We ran r2SCANh on SnMoO2 (C2/m) and found that its cell volume (8 atoms) is 116.8 Å³. We ran HSE on tetragonal HoBi₂O₄Cl (P4/mmm) and found that its cell volume (8 atoms) is 133.6 Å³. We ran optB88-vdW on cubic perovskite CsSnCl₃ and found that its cell volume is 176.8 Å³ and its number of formula units Z is 1. When monoclinic RuCo₂NiSi₈ (C2/m) is calculated with GFN1-xTB (tight binding), the cell volume is 349.6 Å³ and the number of atoms in the cell is 24.